According to DFT-PBEsol, a neutral Dy vacancy in DyAg2In (space group Fm-3m) (32-atom cell) has a mean radial displacement of the defect's first coordination shell (positive outward) of -0.469 Å and a maximum atomic displacement in the host lattice of 0.469 Å.